Simulation summary

1. AlLaO3 [Imma, orthorhombic]: PET-OMAD-S+D3(BJ) (machine-learned potential) cell volume 214.9 Å³, number of formula units Z 4
2. L12 Nb3Si: DFT (r2SCAN) volume of the conventional unit cell (4 atoms) 66.92 Å³
3. CCa2Ge2Mn2 [C2/m, monoclinic]: DFT (PBEsol) conventional cell volume 231.6 Å³, number of formula units Z 2
4. CoNbPb [F-43m, cubic]: HISS volume of the conventional unit cell (12 atoms) 210.7 Å³
5. BaZnF4 [R-3m]: DFT (LDA) volume of the unit cell (hexagonal axes, Z = 3) 252.5 Å³
6. chalcopyrite As2MgSi: DFT (r2SCAN) unit cell volume 374.2 Å³, number of atoms in the cell 16
7. CoPd2Rh2 [I4/mmm, tetragonal]: optPBE-vdW (remark: doubtful) unit cell volume 141.5 Å³, number of formula units Z 2
8. monoclinic GeP: rev-vdW-DF2 unit-cell volume (24 atoms) 501.8 Å³
9. Hf3Se8Zr [P-3m1, trigonal]: PET-OMat-S+D3(BJ) (machine-learned potential) conventional cell volume 291.5 Å³, number of formula units Z 1, volume per atom 24.29 Å³
10. BFe2Mn [Pnma, orthorhombic]: DFT (r2SCAN) unit-cell volume 165.0 Å³, number of atoms in the cell 16
11. MgO6PbTi2 [Pmm2, orthorhombic]: PET-OMat-S (machine-learned potential) unit-cell volume 135.9 Å³, number of atoms in the cell 10
12. W4AuGeC2 [P-6m2]: SevenNet-0 (machine-learned potential) unit cell volume (Z = 1) 107.6 Å³, volume per atom 13.45 Å³
13. AlF4Ga2InO4 [Amm2, orthorhombic]: vdW-DF2 volume of the conventional unit cell 313.3 Å³, number of formula units Z 2
14. Cl36MnNa18V5 [P-1, triclinic]: hybrid DFT (HSE06) volume of the unit cell (Z = 1) 1669 Å³, volume per atom 27.82 Å³
15. K2Te [P4/nmm, tetragonal]: hybrid DFT (HSE06) volume of the unit cell 254.0 Å³, number of atoms in the cell 6, volume per atom 42.34 Å³
16. AlIrLiNb [F-43m, cubic]: PET-OMat-S+D3(BJ) (machine-learned potential) unit cell volume 227.3 Å³, number of formula units Z 4
17. Ba2MgTeO6 [Fm-3m]: PET-OMAD-S (machine-learned potential) unit cell volume (Z = 4) 546.0 Å³
18. Ge7Si [P3m1, trigonal]: GFN1-xTB (tight binding) unit cell volume (8 atoms) 192.2 Å³
19. CuIn2O4 [Fd-3m, cubic]: PET-OMat-S (machine-learned potential) unit cell volume (56 atoms) 741.3 Å³, volume per atom 13.24 Å³
20. α-Ga2O3: DFT (r2SCAN) unit cell volume (hexagonal axes, 30 atoms) 291.5 Å³
21. As2In5P3 [R3m, rhombohedral]: PET-MAD-S 1.6+D3(BJ) (machine-learned potential) volume of the unit cell (hexagonal axes) 791.6 Å³, number of formula units Z 3
22. LiCaCo4Si4 [P4/mmm]: DFT (r2SCAN) cell volume V 141.0 Å³, number of atoms in the cell 10, volume per atom 14.10 Å³
23. BiInPb2S5 [Cmc2_1, orthorhombic]: GAM (remark: doubtful: it relaxed to a cell whose proportions differ from the given one's by over 8%) unit cell volume (Z = 4) 1051 Å³
24. N2NbTa [P-6m2, hexagonal]: DFT (PBE) unit-cell volume 43.71 Å³, number of formula units Z 1
25. AlGa3Sb4 [P-43m, cubic]: DFT (PBE) cell volume 239.5 Å³, number of formula units Z 1
26. Al: DFT (r2SCAN) unit cell volume 63.46 Å³, number of atoms in the cell 4
27. K2Na2O4Si [C2/m, monoclinic]: hybrid DFT (HSE06) unit cell volume 244.7 Å³, number of formula units Z 2
28. MnPdSi [P-62m, hexagonal]: DFT (LDA) unit cell volume (Z = 3) 118.5 Å³, volume per atom 13.17 Å³
29. L12 NbRu3 [Pm-3m, cubic]: DFT (r2SCAN) cell volume 58.04 Å³, number of formula units Z 1
30. AlFeTb [Amm2, orthorhombic]: DFT (PBE) cell volume V (Z = 8) 436.3 Å³
31. Cu4MgP2 [P4_2/mnm, tetragonal]: hybrid DFT (HSE06) volume of the unit cell 194.8 Å³, number of formula units Z 2
32. BaCa3Cu2 [Pm, monoclinic]: DFT (r2SCAN) volume of the unit cell 203.6 Å³, number of atoms in the cell 6